{"formula": "MgV3O7", "sg": "Pnma", "xc": "r2SCAN+U", "calculated least direct gap slope with log volume [eV]": -0.54, "log moment slope with log volume": 0.09, "hydrostatic bulk modulus [GPa]": 74.8}
{"formula": "BaMg3GeN4", "sg": "Cm", "xc": "r2SCAN", "calculated least direct gap slope with log volume [eV]": -4.52, "hydrostatic bulk modulus [GPa]": 113}